DFT results

Q: What does r2SCAN give for tetragonal Ta₈W (I4/mmm, tetragonal)?
A: The imaginary part of the interband dielectric function at 0.5 eV is 90, the imaginary part of the interband dielectric function at 0.75 eV is 28, the imaginary part of the interband dielectric function at 1 eV is 13, the imaginary part of the interband dielectric function at 1.25 eV is 8.3, the imaginary part of the interband dielectric function at 1.5 eV is 8.0 and the imaginary part of the interband dielectric function at 2 eV is 9.3.